Calculated properties

Crystal, Space group, Functional, Result
GdMnSi, P4/nmm, DFT (r2SCAN), worst-axis ρ0λ 51.7 ×10⁻¹⁶ Ω m²; transport spin polarization 16 %
AlInSrTe2Se2, Pnc2, TASK, hole eff. mass (directional harmonic avg.) 0.884 m₀